First-principles data

At the r2SCAN meta-GGA level, Rb₃Na₂CuF₉ in P3̄m1 shows a site moments (Cu) of 1.13 μB.

According to r²SCAN+rVV10, Tl₂AgCrS₄ in C2/c has a site moments (Cr) of 1.25 μB.

At the r2SCAN meta-GGA level, La2EuB2N4 in Immm shows a site moments (Eu) of 6.51 μB.

According to r2SCAN meta-GGA, Na₃AmF₆ in P2₁/c has a site moments (Am) of 5.36 μB.

At the r2SCAN meta-GGA level, Na4NiMn3S8 in R-3m shows a site moments (Ni) of -1.43 μB and a site moments (Mn) of 3.59 μB.

According to r2SCAN meta-GGA, PdIn₅S₈ in F4̄3m has a site moments (Pd) of 0.50 μB.

According to r2SCAN meta-GGA, Mn₂Co₂Pd₂GaAl in P4̄m2 has a site moments (Co) of 1.46 μB, a site moments (Pd) of 0.24 μB, a site moments (Ga) of -0.08 μB and a site moments (Al) of -0.09 μB.

According to r2SCAN meta-GGA, MnFeB₂ in P2₁/m has a site moments (Mn) of 2.16 μB and a site moments (Fe) of 2.17 μB.

According to r2SCAN meta-GGA, ZrCrCo₄ in F4̄3m has a site moments (Zr) of -0.26 μB, a site moments (Cr) of 3.30 μB and a site moments (Co) of 1.83 μB.

According to r2SCAN meta-GGA, Ca₃UPu₂N₆ in C2/m has a site moments (U) of 0.99 μB and a site moments (Pu) of 4.01 μB.

According to r²SCAN+U+rVV10, K₃Cr₂Cl₇ in I4/mmm has a site moments (Cr) of 3.53 μB.

According to r2SCAN meta-GGA, CoNiIr in Imm2 has a site moments (Co) of 2.08 μB, a site moments (Ni) of 0.78 μB and a site moments (Ir) of 0.73 μB.